Na$_{2}$Ti$_{2}$Sb$_{2}$O in I4/mmm, tetragonal; r2SCAN; density: 4.65 g/cm³
MnPt$_{2}$ in I4$_{1}$/amd, tetragonal; r2SCAN; net magnetic moment: 0.00 μB/atom
MgLa$_{2}$Rh$_{4}$Si$_{3}$ in P-4m2, tetragonal; r2SCAN; density of states within about 0.4 eV of the Fermi level: 0.563 states/eV per atom
CsZnAs(010) surface in C2/m, monoclinic, thickness t = 8.3 Å; r2SCAN; surface electron affinity: 1.42 eV
I-42d ZnSnP2(110) on P-4m2 Si3Ge(112) [diamond structure (110)], fit 3; r2SCAN+rVV10; work of separation: 2.59 J/m²; shortest distance across: 2.26 Å; interface dipole: -0.12 eV
Y$_{4}$RuAl in C2/c, monoclinic; r2SCAN; interband ε2 (3 eV): 12; interband ε2 (5 eV): 5.9
ZrTi$_{2}$Ni$_{4}$Sb$_{4}$ in I-42m, tetragonal; r2SCAN; nearest neighbours (Ni–Sb): 2.50 Å; nearest neighbours (Ti–Ni): 2.52 Å; nearest neighbours (Zr–Ni): 2.56 Å
orthorhombic As$_{2}$O$_{5}$(100)/cubic AlP(100) interface; r2SCAN+rVV10 with HSE06 band edges; valence offset (film less substrate): -3.43 eV; conduction offset (film less substrate): -1.90 eV
Na2Cu2Si4O11 in P-1, (01-1) surface, ending in Cu over NaO; r2SCAN; outer atoms move out from slab middle (Cu): -0.64 Å
TiIr$_{2}$ in C2/m, monoclinic; r2SCAN (remark: metallic, and in good metals electrons carry most of the heat); bulk over shear modulus: 1.83; longitudinal sound speed: 5.50 km/s; transverse sound speed: 3.09 km/s; mean sound speed: 3.44 km/s; Debye temperature: 420 K; minimum lattice thermal conductivity: 1.1 W/(m K)
Sr$_{2}$MnSb$_{2}$ in Pnma, orthorhombic; r2SCAN+rVV10; hole mass (along c): 0.64 m_e; hole mass (along b): 1.2 m_e; hole mass (along a): 15 m_e
rutile zinc fluoride, substitutional O on the F site; r2SCAN with HSE06 band edges (remark: further charges may be stable); unpaired electrons (charge 0): 1; unpaired electrons (charge -1): 0.00
Zn2GeO4 in I-42m; rigid-ion Morse (force field) (remark: doubtful: it relaxed to a cell whose proportions differ from the given one's by over 8%); lowest optical phonon at the zone centre (negative if imaginary): 190.6 cm⁻¹
scandium titanium gold nitride (ScTi2AuN) in P4/mmm; r2SCAN; plasma frequency: 2.36 eV; rms Fermi velocity: 3.44 ×10⁵ m/s; resistivity times mean free path: 32.7 ×10⁻¹⁶ Ω m²; lowest plasma frequency: 1.88 eV; highest plasma frequency: 2.56 eV; resistivity times mean free path along best axis: 27.9 ×10⁻¹⁶ Ω m²
CsSnSe$_{3}$ in P-1, triclinic, substitutional As on the Se site, 2i, frac. coords. 0.19 0.62 0.61, growth conditions minimizing the defect's E$_{form}$; r2SCAN+rVV10 with HSE06 band edges; formation energy with Fermi level in mid gap: 1.06 eV
Ta$_{8}$N in P4$_{2}$/mnm, tetragonal; r2SCAN; formation energy: -0.34 eV/atom